Computed values

According to r²SCAN, by a search for non-collinear orders, Rb$_2$PdCr$_9$S$_{16}$ (P$\bar{1}$) has a total magnetization from a noncollinear calculation of 0.00 μB per formula unit.

According to r²SCAN+U, by a search for non-collinear orders, LiMnOF (P3m1) has a total magnetization from a noncollinear calculation of 0.00 μB per formula unit.